A15 trimolybdenum silicide by r2SCAN meta-GGA -> L* 81, a* 0.00, CIE b* -1, CIELAB chroma 1
trigonal Ba<sub>3</sub>InSb<sub>2</sub>O<sub>9</sub> (P-3m1) by r2SCAN meta-GGA -> L* 29, a* 13, CIE b* -4, CIELAB chroma 13